DFT results

| Crystal | Space group | Functional | Result |
|---|---|---|---|
| NASICON-type NaTi2(AsO4)3 | - | r²SCAN | cell volume (hexagonal axes) 1517 Å³; number of atoms in the cell 108; volume per atom 14.05 Å³ |
| Al6 Cu1 Ir2 | #164 | HSE06 | cell volume (9 atoms) 149.1 Å³ |